First-principles data

1. Hf2Ru4BeAs [P4/mmm, tetragonal]: r²SCAN unit cell volume (Z = 1) 116.9 Å³, volume per atom 14.61 Å³
2. Ba6Zn2HgIn3 [Immm]: PET-OMat-S (machine-learned potential) unit cell volume (Z = 2) 907.2 Å³
3. C4H12I4N2 [P-1]: HSE unit cell volume (Z = 1) 355.5 Å³
4. Zr2AuZn [Cmmm]: r²SCAN unit cell volume (Z = 2) 152.1 Å³
5. Fe5Co4Ni [P4/m]: EAM (force field) unit cell volume 114.0 Å³, number of atoms in the cell 10
6. Tl3PoF [Pm-3m, cubic]: B1WC unit cell volume 141.3 Å³, number of atoms in the cell 5
7. CaIr2Al3 [P4/mmm]: GGA-PBEsol unit cell volume 97.29 Å³, number of formula units Z 1
8. Ta2Be [I4/mcm, tetragonal]: r²SCAN unit cell volume 177.0 Å³, number of atoms in the cell 12
9. TaTi [P4/nmm, tetragonal]: SCAN unit cell volume 69.08 Å³, number of atoms in the cell 4, volume per atom 17.27 Å³
10. LaMoO4 [I41/a, tetragonal]: r²SCAN unit cell volume 341.8 Å³, number of atoms in the cell 24, volume per atom 14.24 Å³
11. rock-salt lead monoselenide: r2SCAN+rVV10 unit cell volume (Z = 4) 231.0 Å³
12. Na3AsS4 [Pmn21]: HSE unit cell volume 437.1 Å³, number of atoms in the cell 16
13. KFeMo2O8 [P-3m1, trigonal]: r2SCAN+U unit cell volume (Z = 1) 198.2 Å³, volume per atom 16.52 Å³
14. WMo2CoRu [Fmm2]: SevenNet-l3i5 (machine-learned potential) unit cell volume 291.8 Å³, number of formula units Z 4
15. ZrTaGaC [P-3m1, trigonal]: GGA-PBEsol unit cell volume (8 atoms) 121.6 Å³
16. TiPt4Au4 [Cm]: SevenNet-0 (machine-learned potential) unit cell volume (Z = 2) 297.4 Å³
17. YAlPb [Cmcm, orthorhombic]: GGA-PBEsol unit cell volume 288.7 Å³, number of atoms in the cell 12, volume per atom 24.06 Å³
18. L11 PtPd: optB88-vdW unit cell volume (hexagonal axes, Z = 3) 93.39 Å³, volume per atom 15.56 Å³
19. YNb [P-6m2, hexagonal]: PET-OMAD-S (machine-learned potential) unit cell volume 45.13 Å³, number of formula units Z 1, volume per atom 22.56 Å³
20. Bi12HfO20 [I23, cubic]: PET-OMAD-S (machine-learned potential) unit cell volume (66 atoms) 1052 Å³
21. LiCaHGeO4 [P21, monoclinic]: GGA-PBEsol unit cell volume 181.1 Å³, number of atoms in the cell 16
22. bcc iridium: vdW-DF unit cell volume (2 atoms) 31.38 Å³, volume per atom 15.69 Å³
23. HgCd2ZnSe4 [I-42m, tetragonal]: HSE unit cell volume 439.7 Å³, number of formula units Z 2, volume per atom 27.48 Å³
24. CrB-type scandium monosilicide [Cmcm, orthorhombic]: r2SCAN+D4 unit cell volume (8 atoms) 143.3 Å³
25. Li2In2GeS6 [Cc]: SCAN unit cell volume (Z = 4) 1005 Å³
26. Li3V2OF7 [Cm, monoclinic]: r2SCAN+U unit cell volume 286.3 Å³, number of atoms in the cell 26, volume per atom 11.01 Å³
27. GeSi2N4 [R3m, rhombohedral]: LDA unit cell volume (hexagonal axes) 364.8 Å³, number of formula units Z 6, volume per atom 8.686 Å³
28. La6RuIr2Au [R3, rhombohedral]: r²SCAN unit cell volume (hexagonal axes) 926.1 Å³, number of atoms in the cell 30
29. UPtAs [P63mc, hexagonal]: r²SCAN unit cell volume (6 atoms) 126.4 Å³, volume per atom 21.07 Å³
30. ordered Mg0.4Cd0.6Te [I-4m2, tetragonal]: r²SCAN unit cell volume 693.0 Å³, number of atoms in the cell 20
31. La6SbSe2S3 [C2/m]: r2SCAN+rVV10 unit cell volume 665.8 Å³, number of atoms in the cell 24
32. Na3MnNp2Se6 [C2/m]: r2SCAN+rVV10 unit cell volume 596.9 Å³, number of atoms in the cell 24